DFT results

compound & space group & theory & volume of the unit cell [Å³] & number of formula units Z \\
\hline
MgBe2MnTe4 & I-42m & r2SCAN+rVV10 & 433.1 & 2 \\